Calculated properties

compound  symmetry  theory  remark  result
Pd$_{2}$As  Cmc2$_{1}$, No. 36  HSE06+SOC  -  undoped electrical conductivity over relaxation time at 300 K 200 ×10¹⁸ per Ω m s; undoped electrical conductivity over relaxation time at 600 K 200 ×10¹⁸ per Ω m s; undoped electrical conductivity over relaxation time at 900 K 200 ×10¹⁸ per Ω m s
ordered HfSe$_{0.5}$S$_{1.5}$  P-3m1, No. 164  HSE06+SOC  -  undoped electrical conductivity over relaxation time at 900 K 0.0012 ×10¹⁸ per Ω m s
La2HfN2Se2  I4/mmm  HSE06+SOC  -  undoped electrical conductivity over relaxation time at 900 K 0.00034 ×10¹⁸ per Ω m s
tantalum tetratelluride  P4/mcc, No. 124  r2SCAN+SOC  The undoped crystal's own electrons and holes change the coefficient by 10 μV/K or more up to 10²¹ per cm³ at 300 K, up to 10²¹ at 600 K and up to 10²¹ at 900 K, and the second set's often at heavier doping and lower temperature too. Those values, of which some even have their sign reversed, hang on the overlap, and on giving electrons and holes the same relaxation time. r2SCAN can close a real gap. HSE06 gives these bands no gap  undoped conductivity σ along lattice vector a divided by scattering time τ at 300 K 73 ×10¹⁸ per Ω m s; undoped conductivity σ along lattice vector a divided by scattering time τ at 600 K 73 ×10¹⁸ per Ω m s; undoped conductivity σ along lattice vector a divided by scattering time τ at 900 K 73 ×10¹⁸ per Ω m s; intrinsic electrical conductivity in the c direction divided by the relaxation time at 300 K 180 ×10¹⁸ per Ω m s; intrinsic electrical conductivity in the c direction divided by the relaxation time at 600 K 180 ×10¹⁸ per Ω m s; intrinsic electrical conductivity in the c direction divided by the relaxation time at 900 K 170 ×10¹⁸ per Ω m s
Rb4OBr2  I4/mmm  r2SCAN+SOC  The undoped crystal's own electrons and holes change the coefficient by 10 μV/K or more up to 10¹⁹ per cm³ at 900 K, and the second set's often at heavier doping and lower temperature too. Those values hang on the gap, and on giving electrons and holes the same relaxation time. r2SCAN usually makes a gap too narrow. HSE06 gives these bands a gap of 1.70 eV  undoped conductivity σ along lattice vector a divided by scattering time τ at 600 K 0.0016 ×10¹⁸ per Ω m s; undoped conductivity σ along lattice vector a divided by scattering time τ at 900 K 0.053 ×10¹⁸ per Ω m s; intrinsic electrical conductivity in the c direction divided by the relaxation time at 600 K 0.0010 ×10¹⁸ per Ω m s; intrinsic electrical conductivity in the c direction divided by the relaxation time at 900 K 0.032 ×10¹⁸ per Ω m s
Ba2Cu2ZrS5  C2/m  HSE06+SOC  -  undoped electrical conductivity over relaxation time at 600 K 0.00047 ×10¹⁸ per Ω m s; undoped electrical conductivity over relaxation time at 900 K 0.020 ×10¹⁸ per Ω m s
Li$_{3}$NdSb$_{2}$  P-3m1, No. 164  DFT-HSE06  -  undoped electrical conductivity over relaxation time at 300 K 0.51 ×10¹⁸ per Ω m s; undoped electrical conductivity over relaxation time at 600 K 2.6 ×10¹⁸ per Ω m s; undoped electrical conductivity over relaxation time at 900 K 5.7 ×10¹⁸ per Ω m s
Sc4Te5S  C2/m  r2SCAN+SOC  The undoped crystal's own electrons and holes change the coefficient by 10 μV/K or more up to 10²¹ per cm³ at 300 K, up to 10²¹ at 600 K and up to 10²¹ at 900 K, and the second set's often at heavier doping and lower temperature too. Those values, of which some even have their sign reversed, hang on the overlap, and on giving electrons and holes the same relaxation time. r2SCAN can close a real gap  undoped electrical conductivity over relaxation time at 300 K 42 ×10¹⁸ per Ω m s; undoped electrical conductivity over relaxation time at 600 K 44 ×10¹⁸ per Ω m s; undoped electrical conductivity over relaxation time at 900 K 47 ×10¹⁸ per Ω m s
CuSnSeF  P4/nmm  HSE06+SOC  -  undoped electrical conductivity over relaxation time at 600 K 0.00013 ×10¹⁸ per Ω m s; undoped electrical conductivity over relaxation time at 900 K 0.012 ×10¹⁸ per Ω m s
BaCu$_{2}$P$_{4}$  Fddd, No. 70  r2SCAN+SOC  The undoped crystal's own electrons and holes change the coefficient by 10 μV/K or more up to 10²¹ per cm³ at 300 K, up to 10²¹ at 600 K and up to 10²¹ at 900 K, and the second set's often at heavier doping and lower temperature too. Those values, of which some even have their sign reversed, hang on the overlap, and on giving electrons and holes the same relaxation time. r2SCAN can close a real gap. HSE06 gives these bands no gap  intrinsic electrical conductivity in the c direction divided by the relaxation time at 300 K 42 ×10¹⁸ per Ω m s; intrinsic electrical conductivity in the c direction divided by the relaxation time at 600 K 44 ×10¹⁸ per Ω m s; intrinsic electrical conductivity in the c direction divided by the relaxation time at 900 K 47 ×10¹⁸ per Ω m s
SrIn  Fdd2, No. 43  HSE06+SOC  -  undoped electrical conductivity over relaxation time at 300 K 17 ×10¹⁸ per Ω m s; undoped electrical conductivity over relaxation time at 600 K 23 ×10¹⁸ per Ω m s; undoped electrical conductivity over relaxation time at 900 K 31 ×10¹⁸ per Ω m s
Al$_{2}$GeSe  I-42d, No. 122  r2SCAN+SOC  -  undoped conductivity σ along lattice vector a divided by scattering time τ at 900 K 0.0012 ×10¹⁸ per Ω m s; intrinsic electrical conductivity in the c direction divided by the relaxation time at 900 K 0.0011 ×10¹⁸ per Ω m s
AgHgSbSe$_{2}$  P2$_{1}$/m, No. 11  r2SCAN+SOC  The undoped crystal's own electrons and holes change the coefficient by 10 μV/K or more up to 10¹⁸ per cm³ at 300 K, up to 10¹⁹ at 600 K and up to 10²⁰ at 900 K, and the second set's often at heavier doping and lower temperature too. Those values, of which some even have their sign reversed, hang on the gap, and on giving electrons and holes the same relaxation time. r2SCAN usually makes a gap too narrow. HSE06 gives these bands a gap of 0.33 eV  undoped electrical conductivity over relaxation time at 300 K 0.033 ×10¹⁸ per Ω m s; undoped electrical conductivity over relaxation time at 600 K 1.0 ×10¹⁸ per Ω m s; undoped electrical conductivity over relaxation time at 900 K 4.4 ×10¹⁸ per Ω m s
NdTeCl  P4/nmm, No. 129  DFT-HSE06  -  undoped electrical conductivity over relaxation time at 600 K 0.00033 ×10¹⁸ per Ω m s; undoped electrical conductivity over relaxation time at 900 K 0.015 ×10¹⁸ per Ω m s
LaAsTe  Pnma, No. 62  HSE06+SOC  -  intrinsic electrical conductivity in the c direction divided by the relaxation time at 300 K 0.00081 ×10¹⁸ per Ω m s; intrinsic electrical conductivity in the c direction divided by the relaxation time at 600 K 0.089 ×10¹⁸ per Ω m s; intrinsic electrical conductivity in the c direction divided by the relaxation time at 900 K 0.52 ×10¹⁸ per Ω m s
cubic silicon diarsenide  -  HSE06+SOC  -  undoped electrical conductivity over relaxation time at 300 K 190 ×10¹⁸ per Ω m s; undoped electrical conductivity over relaxation time at 600 K 190 ×10¹⁸ per Ω m s; undoped electrical conductivity over relaxation time at 900 K 190 ×10¹⁸ per Ω m s
trirubidium arsenide  P6$_{3}$/mmc, No. 194  r2SCAN+SOC  The undoped crystal's own electrons and holes change the coefficient by 10 μV/K or more up to 10¹⁹ per cm³ at 300 K, up to 10²⁰ at 600 K and up to 10²¹ at 900 K, and the second set's often at heavier doping and lower temperature too. Those values, of which some even have their sign reversed, hang on the gap, and on giving electrons and holes the same relaxation time. r2SCAN usually makes a gap too narrow. HSE06 gives these bands a gap of 0.39 eV  undoped electrical conductivity over relaxation time at 300 K 0.089 ×10¹⁸ per Ω m s; undoped electrical conductivity over relaxation time at 600 K 1.3 ×10¹⁸ per Ω m s; undoped electrical conductivity over relaxation time at 900 K 3.6 ×10¹⁸ per Ω m s
chalcopyrite CdSnP2  I-42d  r2SCAN+SOC  The undoped crystal's own electrons and holes change the coefficient by 10 μV/K or more up to 10¹⁸ per cm³ at 900 K, and the second set's often at heavier doping and lower temperature too. Those values hang on the gap, and on giving electrons and holes the same relaxation time. r2SCAN usually makes a gap too narrow. HSE06 gives these bands a gap of 1.24 eV  undoped electrical conductivity over relaxation time at 600 K 0.00094 ×10¹⁸ per Ω m s; undoped electrical conductivity over relaxation time at 900 K 0.028 ×10¹⁸ per Ω m s
BaCu2O2  I41/amd  r2SCAN+SOC  -  undoped conductivity σ along lattice vector a divided by scattering time τ at 900 K 0.00072 ×10¹⁸ per Ω m s; intrinsic electrical conductivity in the c direction divided by the relaxation time at 900 K 0.00034 ×10¹⁸ per Ω m s
La$_{4}$N$_{2}$Se$_{2}$S  C2/m, No. 12  r2SCAN+SOC  The undoped crystal's own electrons and holes change the coefficient by 10 μV/K or more up to 10¹⁸ per cm³ at 900 K, and the second set's often at heavier doping and lower temperature too. Those values hang on the gap, and on giving electrons and holes the same relaxation time. r2SCAN usually makes a gap too narrow. HSE06 gives these bands a gap of 1.62 eV  σ/τ in the direction of maximum conductivity at zero doping and T = 600 K 0.00010 ×10¹⁸ per Ω m s; σ/τ in the direction of maximum conductivity at zero doping and T = 900 K 0.0089 ×10¹⁸ per Ω m s; undoped σ/τ along the second-best conducting axis at 600 K 8e-05 ×10¹⁸ per Ω m s; undoped σ/τ along the second-best conducting axis at 900 K 0.0048 ×10¹⁸ per Ω m s; undoped electrical conductivity normalised by relaxation time τ (third principal axis, 600 K) 5.5e-05 ×10¹⁸ per Ω m s; undoped electrical conductivity normalised by relaxation time τ (third principal axis, 900 K) 0.0037 ×10¹⁸ per Ω m s
As2Te2S  P-1  HSE06+SOC  -  σ/τ in the direction of maximum conductivity at zero doping and T = 600 K 0.015 ×10¹⁸ per Ω m s; σ/τ in the direction of maximum conductivity at zero doping and T = 900 K 0.31 ×10¹⁸ per Ω m s; undoped σ/τ along the second-best conducting axis at 600 K 0.0043 ×10¹⁸ per Ω m s; undoped σ/τ along the second-best conducting axis at 900 K 0.070 ×10¹⁸ per Ω m s; undoped electrical conductivity normalised by relaxation time τ (third principal axis, 600 K) 0.0016 ×10¹⁸ per Ω m s; undoped electrical conductivity normalised by relaxation time τ (third principal axis, 900 K) 0.027 ×10¹⁸ per Ω m s
Ag2CdSnTe2Se2  Fmm2  HSE06+SOC  -  undoped electrical conductivity over relaxation time at 300 K 0.00099 ×10¹⁸ per Ω m s; undoped electrical conductivity over relaxation time at 600 K 0.085 ×10¹⁸ per Ω m s; undoped electrical conductivity over relaxation time at 900 K 0.49 ×10¹⁸ per Ω m s
KBiSe$_{2}$  R-3m, No. 166  HSE06+SOC  -  undoped conductivity σ along lattice vector a divided by scattering time τ at 900 K 0.024 ×10¹⁸ per Ω m s; intrinsic electrical conductivity in the c direction divided by the relaxation time at 900 K 0.0017 ×10¹⁸ per Ω m s
ZrNI  R-3m  HSE06+SOC  -  undoped conductivity σ along lattice vector a divided by scattering time τ at 600 K 0.00036 ×10¹⁸ per Ω m s; undoped conductivity σ along lattice vector a divided by scattering time τ at 900 K 0.019 ×10¹⁸ per Ω m s; intrinsic electrical conductivity in the c direction divided by the relaxation time at 600 K 3e-05 ×10¹⁸ per Ω m s; intrinsic electrical conductivity in the c direction divided by the relaxation time at 900 K 0.0013 ×10¹⁸ per Ω m s
Ag$_{2}$BiO$_{3}$  Pnn2, No. 34  r2SCAN+SOC  The undoped crystal's own electrons and holes change the coefficient by 10 μV/K or more up to 10¹⁹ per cm³ at 900 K, and the second set's often at heavier doping and lower temperature too. Those values hang on the gap, and on giving electrons and holes the same relaxation time. r2SCAN usually makes a gap too narrow. HSE06 gives these bands a gap of 1.50 eV  undoped conductivity σ along lattice vector a divided by scattering time τ at 600 K 0.00063 ×10¹⁸ per Ω m s; undoped conductivity σ along lattice vector a divided by scattering time τ at 900 K 0.021 ×10¹⁸ per Ω m s; undoped electrical conductivity over relaxation time along the b axis at 600 K 0.0013 ×10¹⁸ per Ω m s; undoped electrical conductivity over relaxation time along the b axis at 900 K 0.041 ×10¹⁸ per Ω m s; intrinsic electrical conductivity in the c direction divided by the relaxation time at 600 K 0.00094 ×10¹⁸ per Ω m s; intrinsic electrical conductivity in the c direction divided by the relaxation time at 900 K 0.028 ×10¹⁸ per Ω m s
YB4  P4/mbm  r2SCAN+SOC  The undoped crystal's own electrons and holes change the coefficient by 10 μV/K or more up to 10²¹ per cm³ at 300 K, up to 10²¹ at 600 K and up to 10²¹ at 900 K, and the second set's often at heavier doping and lower temperature too. Those values hang on the overlap, and on giving electrons and holes the same relaxation time. r2SCAN can close a real gap. HSE06 gives these bands no gap  undoped electrical conductivity over relaxation time at 300 K 230 ×10¹⁸ per Ω m s; undoped electrical conductivity over relaxation time at 600 K 230 ×10¹⁸ per Ω m s; undoped electrical conductivity over relaxation time at 900 K 240 ×10¹⁸ per Ω m s
As$_{2}$Se$_{2}$S  R-3m, No. 166  r2SCAN+SOC  The undoped crystal's own electrons and holes change the coefficient by 10 μV/K or more up to 10¹⁸ per cm³ at 600 K and up to 10¹⁹ at 900 K, and the second set's often at heavier doping and lower temperature too. Those values hang on the gap, and on giving electrons and holes the same relaxation time. r2SCAN usually makes a gap too narrow. HSE06 gives these bands a gap of 0.80 eV  undoped electrical conductivity over relaxation time at 300 K 2.3e-05 ×10¹⁸ per Ω m s; undoped electrical conductivity over relaxation time at 600 K 0.024 ×10¹⁸ per Ω m s; undoped electrical conductivity over relaxation time at 900 K 0.34 ×10¹⁸ per Ω m s
PbNb$_{3}$S$_{6}$  P6$_{3}$/mcm, No. 193  HSE06+SOC  -  undoped electrical conductivity over relaxation time at 300 K 110 ×10¹⁸ per Ω m s; undoped electrical conductivity over relaxation time at 600 K 110 ×10¹⁸ per Ω m s; undoped electrical conductivity over relaxation time at 900 K 110 ×10¹⁸ per Ω m s
Sn4TeS3  Pm  HSE06+SOC  -  σ/τ in the direction of maximum conductivity at zero doping and T = 600 K 0.016 ×10¹⁸ per Ω m s; σ/τ in the direction of maximum conductivity at zero doping and T = 900 K 0.24 ×10¹⁸ per Ω m s; undoped σ/τ along the second-best conducting axis at 600 K 0.013 ×10¹⁸ per Ω m s; undoped σ/τ along the second-best conducting axis at 900 K 0.18 ×10¹⁸ per Ω m s; undoped electrical conductivity normalised by relaxation time τ (third principal axis, 600 K) 0.0037 ×10¹⁸ per Ω m s; undoped electrical conductivity normalised by relaxation time τ (third principal axis, 900 K) 0.062 ×10¹⁸ per Ω m s
CuAu-type copper indium disulfide  -  r2SCAN+SOC  The undoped crystal's own electrons and holes change the coefficient by 10 μV/K or more up to 10¹⁹ per cm³ at 600 K and up to 10²⁰ at 900 K, and the second set's often at heavier doping and lower temperature too. Those values, of which some even have their sign reversed, hang on the gap, and on giving electrons and holes the same relaxation time. r2SCAN usually makes a gap too narrow. HSE06 gives these bands a gap of 1.12 eV  undoped conductivity σ along lattice vector a divided by scattering time τ at 300 K 0.0049 ×10¹⁸ per Ω m s; undoped conductivity σ along lattice vector a divided by scattering time τ at 600 K 0.25 ×10¹⁸ per Ω m s; undoped conductivity σ along lattice vector a divided by scattering time τ at 900 K 1.1 ×10¹⁸ per Ω m s; intrinsic electrical conductivity in the c direction divided by the relaxation time at 300 K 0.0056 ×10¹⁸ per Ω m s; intrinsic electrical conductivity in the c direction divided by the relaxation time at 600 K 0.28 ×10¹⁸ per Ω m s; intrinsic electrical conductivity in the c direction divided by the relaxation time at 900 K 1.2 ×10¹⁸ per Ω m s
chalcopyrite silver indium disulfide  I-42d, No. 122  r2SCAN+SOC  The undoped crystal's own electrons and holes change the coefficient by 10 μV/K or more up to 10¹⁸ per cm³ at 900 K, and the second set's often at heavier doping and lower temperature too. Those values hang on the gap, and on giving electrons and holes the same relaxation time. r2SCAN usually makes a gap too narrow. HSE06 gives these bands a gap of 1.48 eV  undoped conductivity σ along lattice vector a divided by scattering time τ at 600 K 0.0016 ×10¹⁸ per Ω m s; undoped conductivity σ along lattice vector a divided by scattering time τ at 900 K 0.044 ×10¹⁸ per Ω m s; intrinsic electrical conductivity in the c direction divided by the relaxation time at 600 K 0.0017 ×10¹⁸ per Ω m s; intrinsic electrical conductivity in the c direction divided by the relaxation time at 900 K 0.047 ×10¹⁸ per Ω m s
SrGa2Te4  Cccm  r2SCAN+SOC  The undoped crystal's own electrons and holes change the coefficient by 10 μV/K or more up to 10¹⁸ per cm³ at 600 K and up to 10¹⁹ at 900 K, and the second set's often at heavier doping and lower temperature too. Those values, of which some even have their sign reversed, hang on the gap, and on giving electrons and holes the same relaxation time. r2SCAN usually makes a gap too narrow. HSE06 gives these bands a gap of 0.85 eV  undoped conductivity σ along lattice vector a divided by scattering time τ at 300 K 7.4e-05 ×10¹⁸ per Ω m s; undoped conductivity σ along lattice vector a divided by scattering time τ at 600 K 0.031 ×10¹⁸ per Ω m s; undoped conductivity σ along lattice vector a divided by scattering time τ at 900 K 0.30 ×10¹⁸ per Ω m s; undoped electrical conductivity over relaxation time along the b axis at 300 K 4.8e-05 ×10¹⁸ per Ω m s; undoped electrical conductivity over relaxation time along the b axis at 600 K 0.024 ×10¹⁸ per Ω m s; undoped electrical conductivity over relaxation time along the b axis at 900 K 0.24 ×10¹⁸ per Ω m s